DFT results

| crystal | space group | system | method | result | experimental value |
|---|---|---|---|---|---|
| NZP-type SrZr4(PO4)6 | - | Cl at the O position (Cl_{O}), Wyckoff site 18f, x = 0.06, y = 0.22, z = 0.4, optimal growth conditions for forming this defect | r²SCAN with HSE06 band edges | E_form at the VBM (q = +1) -2.23 eV; E_form at the VBM (q = 0) 2.61 eV; E_form at the VBM (q = -1) 6.24 eV | - |
| C12H22O4Pb | P-1 | - | HSE06 | calculated smallest valence-to-conduction band separation at the same k-point 5.75 eV; calculated E_g^SOC 5.26 eV; calculated lowest direct energy gap with spin–orbit effects 5.32 eV | - |
| LiY(CN2)2 | Pbcn | - | r²SCAN | second-order elastic constant C44 11.6 GPa; second-order elastic constant C55 5.6 GPa; second-order elastic constant C66 4.8 GPa | - |
| CaZrO3 | R-3 | 300 K | r²SCAN | lattice thermal conductivity 10 W/m·K; k_L (no isotope scattering) 10 W/m·K; lattice thermal conductivity of a polycrystal with 100 nm grains 6.0 W/m·K; phonon thermal diffusivity D_ph 4.3 mm²/s; isochoric heat capacity Cv 2.39 MJ/(m³ K); mode-heat-capacity-weighted average anharmonic linewidth as a percentage of frequency 1.8 | CaZrO3 (Pnma): thermal conductivity = 4.6 W/(m K) (commercial dielectric ceramic grade) |